Calculated properties

Formula & Space group & Method & Remark & Formation energy [eV per atom] \\
\hline
Tl2BaP4O12 & I-4, No. 82 & r²SCAN & - & -2.35 \\
RbCu2CrS4 & Ama2, No. 40 & r²SCAN & - & -0.77 \\
Hf7Rh6 & R-3m, No. 166 & OFR2 & doubtful: it includes the strain energy of another functional's geometry & -0.70 \\
Rh3CuGa4 & I4/mmm, No. 139 & r²SCAN & - & -0.53 \\